AgPuCl$_6$ (silver plutonium chloride) in R-3
functional: r2SCAN+rVV10
site moments (Ag): -0.11 μB
site moments (Pu): 3.33 μB
site moments (Cl): -0.07 μB

Bi$_2$Sn$_2$O$_7$(110) with a NiGe(101) overlayer
functional: r2SCAN+rVV10
remark: this method failed a lab check: work of separation
work of separation: 1.05 J/m²

Pt$_2$ZnSi$_2$ (platinum zinc silicide) in C2/m
functional: DFT (LDA)
elastic Debye temperature: 313.8 K

Na$_2$H$_6$PtO$_6$ in P-3, ultrathin sheet, 1 layer thick
functional: HSE06+D3
calculated band gap: 5.1 eV

Ba2CN2Br2 in C2/m, -1% biaxial strain in the (001) plane
functional: DFT-PBEsol
lowest optical phonon at the zone centre (negative if imaginary): 60.01 cm⁻¹
mean electronic relative permittivity: 3.505
long-wavelength refractive index (mean over directions): 1.872

KCaTi2O6 in P4/mmm
functional: DFT (LDA)
remark: doubtful: it includes the strain energy of another functional's geometry
formation energy: -3.2 eV per atom

ZrAl8C7 in R-3m, dilute Co solute
functional: DFT (r2SCAN)
remark: it replaces Al; with a chemical potential of -0.39 eV for the replaced atom
heat of solution from its element: 1.79 eV

Nb2Ni in P42/mnm
functional: DFT (r2SCAN)
volume: 15 Å³ per atom

Hf4GeP7 in Pm
functional: DFT (r2SCAN)
plasma frequency: 2.72 eV
rms Fermi velocity: 5.55 ×10⁵ m/s
resistivity times mean free path: 39.4 ×10⁻¹⁶ Ω m²
lowest plasma frequency: 0.94 eV
highest plasma frequency: 3.70 eV
resistivity times mean free path along best axis: 22.5 ×10⁻¹⁶ Ω m²

KLiBeCl$_4$ (potassium lithium beryllium chloride) in P2$_1$/m
functional: DFT (r2SCAN)
electron density of states mass: 0.46 m_e
effective density of conduction states at 300 K: 7.9e+18 per cm³
distance to the next conduction band: 1.19 eV
hole mass: 2.2 m_e
hole density of states mass: 5.2 m_e
effective density of valence states at 300 K: 3e+20 per cm³

WO(P$_2$O$_7$) in Pnma
functional: r2SCAN+rVV10
hole density of states mass: 6.2 m_e
effective density of valence states at 300 K: 3.8e+20 per cm³
distance to the next valence band: 0.00 eV

Yb$_2$Cu(BO$_3$)$_2$ in C2/m
functional: hybrid DFT (HSE06)
calculated least direct gap: 0.31 eV

FeNi15Zn4 in P4/mmm
functional: DFT (r2SCAN)
volume: 11 Å³ per atom

BaGeTeO$_6$ in P312, Ba vacancy defect (v$_{\mathrm{Ba}}$), in the growth environment that most promotes this defect
functional: r2SCAN with HSE06 band edges
formation energy with Fermi level at valence band top (charge +4): 0.20 eV
formation energy with Fermi level at valence band top (charge +3): 0.87 eV
formation energy with Fermi level at valence band top (charge +1): 4.46 eV
formation energy with Fermi level at valence band top (charge -1): 6.42 eV
formation energy with Fermi level at valence band top (charge -2): 8.36 eV

Rb$_3$Tl$_3$ZnF$_8$ (rubidium thallium zinc fluoride) in R-3m
functional: DFT (r2SCAN)
distance to the next valence band: 0.00 eV

La$_2$Ru$_7$B$_8$ (lanthanum ruthenium boride) in P4$_2$/m
functional: DFT (r2SCAN)
plasma frequency: 1.49 eV
rms Fermi velocity: 3.08 ×10⁵ m/s
resistivity times mean free path: 83.4 ×10⁻¹⁶ Ω m²
lowest plasma frequency: 0.83 eV
highest plasma frequency: 2.31 eV
resistivity times mean free path along best axis: 41.5 ×10⁻¹⁶ Ω m²

chalcopyrite ZnSiAs$_2$ in I-42d, +2.4% [001] uniaxial strain
functional: hybrid DFT (HSE06)
mean electron effective mass: 0.30 electron masses

Hf4VO8 in C2/m
functional: r2SCAN+U+rVV10
density: 9.04 g/cm³
energy above competing phases: 483 meV/atom
states at Fermi level: 0.22 per eV per atom

Ba$_3$Rh$_4$In$_2$ intermetallic in C2/m
functional: DFT (r2SCAN)
volume: 26 Å³ per atom

YNiCu intermetallic in Pmma, (100) slab, film 10.0 angstroms in thickness
functional: DFT-PBEsol
work function: 3.7 eV

SrAg$_5$ intermetallic in P6/mmm, biaxially strained by -3% in the (11-20) plane
functional: optB88-vdW
calculated band gap: 0.0 eV

W3TaSi8 in Cmmm
functional: DFT (r2SCAN)
formation energy: -0.3 eV per atom

Rb$_3$Na$_3$MgBr$_8$ (rubidium sodium magnesium bromide) in R-3m
functional: r2SCAN+rVV10
mean electron effective mass: 0.39 electron masses

Cd(VO)$_2$(PO$_4$)$_2$ in P2$_1$/c
functional: r2SCAN+U
effective density of valence states at 300 K: 5.1e+20 per cm³
distance to the next valence band of its spin: 0.00 eV
distance to the valence top of the other spin: 1.51 eV